According to r2SCAN with HSE06 band edges, O vacancy in Sr2CoTaO6 (space group Fm-3m) (remark: further charges may be stable) has an E_ZPL (electron capture, initial charge +2) of 2.11 eV, a lattice relaxation energy for electron capture by the +2 charge state of 0.65 eV, a mean energy of the phonons coupled to electron capture by a center of charge +2 of 73 meV, a Huang–Rhys factor (lower bound) for electron capture in the +2 charge state of 8.8, a classical electron capture barrier for charge state +2 of 0.82 eV and a luminescence band maximum for radiative capture of an electron by the defect with charge +2 of 1.46 eV. At the r2SCAN+rVV10 with HSE06 band edges level, a Cr_Mg center in ordered Mg0.25Cd0.75Te (space group Amm2, no. 38) shows an E_ZPL (hole capture, initial charge -1) of 1.39 eV, a Franck-Condon shift dFC for capture of a hole by a center of charge -1 of 0.18 eV, a mean phonon energy Eph for capture of a hole by the -1 charge state of 15 meV, a lower bound on the Huang–Rhys factor S for hole capture in charge state -1 of 12.5, a classical hole capture barrier (q = -1) of 1.98 eV and a luminescence band maximum for radiative capture of a hole by the defect with charge -1 of 1.20 eV. At the r2SCAN with HSE06 band edges level, a V_Al center in Al2GaN3 (space group Cc, no. 9) (site at 0 0.25 0.5, multiplicity 4, Wyckoff letter a) shows an E_ZPL (electron capture, initial charge -2) of 1.18 eV, a lattice relaxation energy for electron capture by the -2 charge state of 0.63 eV, a mean energy of the phonons coupled to electron capture by a center of charge -2 of 75 meV, a Huang–Rhys factor (lower bound) for electron capture in the -2 charge state of 8.3, a classical electron capture barrier for charge state -2 of 0.12 eV and a luminescence band maximum for radiative capture of an electron by the defect with charge -2 of 0.55 eV. At the HSE06 hybrid DFT level, Li on Be's site in wurtzite BeO (space group P63mc) (remark: further charges may be stable) shows an E_ZPL (electron capture, initial charge 0) of 8.74 eV, a lattice relaxation energy for electron capture by the 0 charge state of 1.29 eV, a mean energy of the phonons coupled to electron capture by a center of charge 0 of 107 meV, a Huang–Rhys factor (lower bound) for electron capture in the 0 charge state of 12.1, a classical electron capture barrier for charge state 0 of 10.70 eV and a luminescence band maximum for radiative capture of an electron by the defect with charge 0 of 7.44 eV. At the r2SCAN with HSE06 band edges level, a V_S center in CuLaOS (space group P4/nmm, no. 129) (remark: further charges may be stable) shows an E_ZPL (hole capture, initial charge -2) of 2.48 eV, a Franck-Condon shift dFC for capture of a hole by a center of charge -2 of 0.46 eV, a mean phonon energy Eph for capture of a hole by the -2 charge state of 22 meV, a lower bound on the Huang–Rhys factor S for hole capture in charge state -2 of 20.7, a classical hole capture barrier (q = -2) of 2.21 eV and a luminescence band maximum for radiative capture of a hole by the defect with charge -2 of 2.02 eV. According to r2SCAN with HSE06 band edges, a F_O center in ilmenite MgO3Ti (remark: further charges may be stable) has an E_ZPL (hole capture, initial charge 0) of 4.02 eV, a Franck-Condon shift dFC for capture of a hole by a center of charge 0 of 0.98 eV, a mean phonon energy Eph for capture of a hole by the 0 charge state of 73 meV, a lower bound on the Huang–Rhys factor S for hole capture in charge state 0 of 13.5, a classical hole capture barrier (q = 0) of 2.36 eV and a luminescence band maximum for radiative capture of a hole by the defect with charge 0 of 3.04 eV. According to r2SCAN with HSE06 band edges, a F_S center in BCuSSe (space group Cc, no. 9) (remark: further charges may be stable) has an E_ZPL (hole capture, initial charge -1) of 1.28 eV, a Franck-Condon shift dFC for capture of a hole by a center of charge -1 of 0.47 eV, a luminescence band maximum for radiative capture of a hole by the defect with charge -1 of 0.81 eV and a luminescence band width at 300 K for capture of a hole by the defect with charge -1 of 0.38 eV. According to r2SCAN+rVV10 with HSE06 band edges, Ca on Cs's site in anti-CdCl2-type Cs2O (space group R-3m) has an E_ZPL (hole capture, initial charge 0) of 1.69 eV, a Franck-Condon shift dFC for capture of a hole by a center of charge 0 of 0.49 eV, a mean phonon energy Eph for capture of a hole by the 0 charge state of 27 meV, a classical hole capture barrier (q = 0) of 0.74 eV, a luminescence band maximum for radiative capture of a hole by the defect with charge 0 of 1.20 eV and a luminescence band width at 300 K for capture of a hole by the defect with charge 0 of 0.39 eV. At the HSE06 hybrid DFT level, a H_O center in bixbyite O3Y2 shows an E_ZPL (hole capture, initial charge 0) of 4.91 eV, a Franck-Condon shift dFC for capture of a hole by a center of charge 0 of 1.10 eV, a mean phonon energy Eph for capture of a hole by the 0 charge state of 61 meV, a lower bound on the Huang–Rhys factor S for hole capture in charge state 0 of 18.1, a classical hole capture barrier (q = 0) of 3.28 eV and a luminescence band maximum for radiative capture of a hole by the defect with charge 0 of 3.80 eV. According to r2SCAN+rVV10 with HSE06 band edges, an O_As center in As2Ca2Mg (space group Cmc21, no. 36) (site at 0 0.18 0.75, multiplicity 4, Wyckoff letter a) has an E_ZPL (hole capture, initial charge 0) of 1.45 eV, a Franck-Condon shift dFC for capture of a hole by a center of charge 0 of 0.48 eV, a mean phonon energy Eph for capture of a hole by the 0 charge state of 31 meV, a classical hole capture barrier (q = 0) of 0.48 eV, a luminescence band maximum for radiative capture of a hole by the defect with charge 0 of 0.97 eV and a luminescence band width at 300 K for capture of a hole by the defect with charge 0 of 0.39 eV. According to r2SCAN with HSE06 band edges, Ge vacancy in Be2GeSiP4 (space group I-4) (remark: further charges may be stable) has an E_ZPL (hole capture, initial charge 0) of 0.82 eV, a Franck-Condon shift dFC for capture of a hole by a center of charge 0 of 0.32 eV, a mean phonon energy Eph for capture of a hole by the 0 charge state of 33 meV, a lower bound on the Huang–Rhys factor S for hole capture in charge state 0 of 9.6, a classical hole capture barrier (q = 0) of 0.20 eV and a luminescence band maximum for radiative capture of a hole by the defect with charge 0 of 0.50 eV. At the r2SCAN with HSE06 band edges level, a H_i center in brannerite-type MgO6V2 shows an E_ZPL (hole capture, initial charge 0) of 2.69 eV, a Franck-Condon shift dFC for capture of a hole by a center of charge 0 of 0.74 eV, a luminescence band maximum for radiative capture of a hole by the defect with charge 0 of 1.94 eV and a luminescence band width at 300 K for capture of a hole by the defect with charge 0 of 0.62 eV. At the r2SCAN with HSE06 band edges level, a N_Se center in Na2Se3 (space group Pnma, no. 62) (Wyck. 4c, x/a = 0.38, y/b = 0.25, z/c = 0.2) (remark: further charges may be stable) shows an E_ZPL (hole capture, initial charge -1) of 1.02 eV. At the r2SCAN with HSE06 band edges level, a Li_Mg center in low-pressure BMg3N3 (4f position, fractional coordinates 1/3, 2/3, 0.12) (remark: further charges may be stable) shows an E_ZPL (electron capture, initial charge 0) of 1.39 eV, a lattice relaxation energy for electron capture by the 0 charge state of 0.53 eV, a mean energy of the phonons coupled to electron capture by a center of charge 0 of 75 meV, a Huang–Rhys factor (lower bound) for electron capture in the 0 charge state of 7.1, a classical electron capture barrier for charge state 0 of 0.35 eV and a luminescence band maximum for radiative capture of an electron by the defect with charge 0 of 0.86 eV. According to r2SCAN with HSE06 band edges, interstitial H in Ca2ZrTiSi2O10 (space group P-1) (remark: further charges may be stable) has an E_ZPL (hole capture, initial charge 0) of 3.78 eV, a Franck-Condon shift dFC for capture of a hole by a center of charge 0 of 1.03 eV, a mean phonon energy Eph for capture of a hole by the 0 charge state of 83 meV, a lower bound on the Huang–Rhys factor S for hole capture in charge state 0 of 12.3, a classical hole capture barrier (q = 0) of 1.85 eV and a luminescence band maximum for radiative capture of a hole by the defect with charge 0 of 2.75 eV. According to r2SCAN with HSE06 band edges, a V_O center in Ba5O9Pt2 (space group P321, no. 150) (6g site at (0.18, 0.49, 0.47)) (remark: further charges may be stable) has an E_ZPL (electron capture, initial charge +1) of 2.67 eV, a lattice relaxation energy for electron capture by the +1 charge state of 0.56 eV, a mean energy of the phonons coupled to electron capture by a center of charge +1 of 55 meV, a Huang–Rhys factor (lower bound) for electron capture in the +1 charge state of 10.1, a classical electron capture barrier for charge state +1 of 1.99 eV and a luminescence band maximum for radiative capture of an electron by the defect with charge +1 of 2.11 eV. At the r2SCAN with HSE06 band edges level, W on Ga's site in wurtzite GaN (space group P63mc) (remark: further charges may be stable) shows an E_ZPL (electron capture, initial charge +3) of 1.70 eV, a lattice relaxation energy for electron capture by the +3 charge state of 0.50 eV, a mean energy of the phonons coupled to electron capture by a center of charge +3 of 86 meV, a Huang–Rhys factor (lower bound) for electron capture in the +3 charge state of 5.9, a classical electron capture barrier for charge state +3 of 0.71 eV and a luminescence band maximum for radiative capture of an electron by the defect with charge +3 of 1.20 eV. According to r2SCAN with HSE06 band edges, a N_O center in BiBrO2Sr (space group Cmcm, no. 63) has an E_ZPL (electron capture, initial charge 0) of 2.71 eV, a lattice relaxation energy for electron capture by the 0 charge state of 0.79 eV, a mean energy of the phonons coupled to electron capture by a center of charge 0 of 39 meV, a Huang–Rhys factor (lower bound) for electron capture in the 0 charge state of 20.1 and a luminescence band maximum for radiative capture of an electron by the defect with charge 0 of 1.93 eV. At the r2SCAN with HSE06 band edges level, an O_i center in HfOS (space group P213, no. 198) shows an E_ZPL (hole capture, initial charge -2) of 2.57 eV, a Franck-Condon shift dFC for capture of a hole by a center of charge -2 of 1.37 eV and a luminescence band width at 300 K for capture of a hole by the defect with charge -2 of 0.66 eV. At the r2SCAN with HSE06 band edges level, a Mo_V center in scheelite-type O4ScV (space group I41/a, no. 88) shows an E_ZPL (hole capture, initial charge 0) of 3.15 eV. At the r2SCAN+rVV10 with HSE06 band edges level, interstitial Se in CdZnSe2 (space group I-42d) shows an E_ZPL (electron capture, initial charge +1) of 1.53 eV, a lattice relaxation energy for electron capture by the +1 charge state of 0.25 eV, a mean energy of the phonons coupled to electron capture by a center of charge +1 of 22 meV, a Huang–Rhys factor (lower bound) for electron capture in the +1 charge state of 11.0, a classical electron capture barrier for charge state +1 of 1.68 eV and a luminescence band maximum for radiative capture of an electron by the defect with charge +1 of 1.29 eV. According to r2SCAN with HSE06 band edges, a V_Sn center in AsBePSn (space group I212121, no. 24) has an E_ZPL (electron capture, initial charge +1) of 1.22 eV, a lattice relaxation energy for electron capture by the +1 charge state of 0.27 eV, a mean energy of the phonons coupled to electron capture by a center of charge +1 of 27 meV, a Huang–Rhys factor (lower bound) for electron capture in the +1 charge state of 9.8, a classical electron capture barrier for charge state +1 of 0.86 eV and a luminescence band maximum for radiative capture of an electron by the defect with charge +1 of 0.96 eV. At the r2SCAN with HSE06 band edges level, a Cl_O center in FO3ScTe (space group Pnna, no. 52) (8e site (0.05, 0.16, 0.35)) shows an E_ZPL (hole capture, initial charge 0) of 2.77 eV, a Franck-Condon shift dFC for capture of a hole by a center of charge 0 of 1.46 eV, a mean phonon energy Eph for capture of a hole by the 0 charge state of 50 meV, a lower bound on the Huang–Rhys factor S for hole capture in charge state 0 of 29.1, a classical hole capture barrier (q = 0) of 0.29 eV and a luminescence band maximum for radiative capture of a hole by the defect with charge 0 of 1.31 eV. According to r2SCAN with HSE06 band edges, a Te_Sb center in BCa3O3Sb (space group P63/mmc, no. 194) has an E_ZPL (hole capture, initial charge 0) of 2.62 eV, a Franck-Condon shift dFC for capture of a hole by a center of charge 0 of 0.40 eV, a mean phonon energy Eph for capture of a hole by the 0 charge state of 53 meV, a lower bound on the Huang–Rhys factor S for hole capture in charge state 0 of 7.5 and a luminescence band maximum for radiative capture of a hole by the defect with charge 0 of 2.23 eV. At the r2SCAN with HSE06 band edges level, a N_O center in orthorhombic BaGeO3 (site at 0.21 0.29 0.95, multiplicity 4, Wyckoff letter a) (remark: further charges may be stable) shows an E_ZPL (electron capture, initial charge 0) of 3.17 eV, a lattice relaxation energy for electron capture by the 0 charge state of 1.21 eV, a mean energy of the phonons coupled to electron capture by a center of charge 0 of 56 meV, a Huang–Rhys factor (lower bound) for electron capture in the 0 charge state of 21.4 and a luminescence band maximum for radiative capture of an electron by the defect with charge 0 of 1.96 eV. At the r2SCAN+rVV10 with HSE06 band edges level, a Sb_Ge center in CuGeLa3Se7 (space group P63, no. 173) shows an E_ZPL (hole capture, initial charge 0) of 1.11 eV, a Franck-Condon shift dFC for capture of a hole by a center of charge 0 of 0.29 eV, a mean phonon energy Eph for capture of a hole by the 0 charge state of 19 meV, a lower bound on the Huang–Rhys factor S for hole capture in charge state 0 of 15.2, a classical hole capture barrier (q = 0) of 0.57 eV and a luminescence band maximum for radiative capture of a hole by the defect with charge 0 of 0.82 eV. According to r2SCAN with HSE06 band edges, a Te_Sb center in NbO4Sb (space group Pna21, no. 33) has an E_ZPL (hole capture, initial charge -1) of 2.26 eV, a Franck-Condon shift dFC for capture of a hole by a center of charge -1 of 0.82 eV, a mean phonon energy Eph for capture of a hole by the -1 charge state of 51 meV, a classical hole capture barrier (q = -1) of 0.64 eV, a luminescence band maximum for radiative capture of a hole by the defect with charge -1 of 1.44 eV and a luminescence band width at 300 K for capture of a hole by the defect with charge -1 of 0.55 eV. According to r2SCAN+rVV10 with HSE06 band edges, an O_i center in O3PdSe (space group C2/m, no. 12) (remark: further charges may be stable) has an E_ZPL (electron capture, initial charge +1) of 1.53 eV, a lattice relaxation energy for electron capture by the +1 charge state of 0.90 eV, a luminescence band maximum for radiative capture of an electron by the defect with charge +1 of 0.63 eV and a photoluminescence linewidth at 300 K for recombination of a conduction-band electron with the defect in charge state +1 of 0.52 eV. According to DD-RSH-CAM, Rh on Ti's site in rutile TiO2 (space group P42/mnm) (remark: further charges may be stable) has an E_ZPL (electron capture, initial charge 0) of 2.72 eV, a lattice relaxation energy for electron capture by the 0 charge state of 0.76 eV, a mean energy of the phonons coupled to electron capture by a center of charge 0 of 87 meV, a Huang–Rhys factor (lower bound) for electron capture in the 0 charge state of 8.7, a classical electron capture barrier for charge state 0 of 1.27 eV and a luminescence band maximum for radiative capture of an electron by the defect with charge 0 of 1.96 eV. At the r2SCAN with HSE06 band edges level, a Cl_O center in Ca3O6W (space group R-3, no. 148) (Wyckoff position 18f (0.03, 0.19, 0.4)) (remark: further charges may be stable) shows an E_ZPL (hole capture, initial charge 0) of 3.66 eV, a Franck-Condon shift dFC for capture of a hole by a center of charge 0 of 0.95 eV, a mean phonon energy Eph for capture of a hole by the 0 charge state of 78 meV, a lower bound on the Huang–Rhys factor S for hole capture in charge state 0 of 12.2, a classical hole capture barrier (q = 0) of 1.93 eV and a luminescence band maximum for radiative capture of a hole by the defect with charge 0 of 2.71 eV. At the r2SCAN with HSE06 band edges level, a Nb_Lu center in scheelite LuNbO4 (space group I41/a, no. 88) (remark: further charges may be stable) shows an E_ZPL (hole capture, initial charge +1) of 3.42 eV, a Franck-Condon shift dFC for capture of a hole by a center of charge +1 of 0.82 eV, a mean phonon energy Eph for capture of a hole by the +1 charge state of 78 meV, a lower bound on the Huang–Rhys factor S for hole capture in charge state +1 of 10.5, a classical hole capture barrier (q = +1) of 2.08 eV and a luminescence band maximum for radiative capture of a hole by the defect with charge +1 of 2.60 eV. At the r2SCAN with HSE06 band edges level, Sn vacancy in TiSnO4 (space group Cm) (site 2a at 0.68 0 0.65) shows an E_ZPL (electron capture, initial charge 0) of 2.38 eV, a lattice relaxation energy for electron capture by the 0 charge state of 1.55 eV, a mean energy of the phonons coupled to electron capture by a center of charge 0 of 72 meV, a Huang–Rhys factor (lower bound) for electron capture in the 0 charge state of 21.6 and a classical electron capture barrier for charge state 0 of 0.11 eV.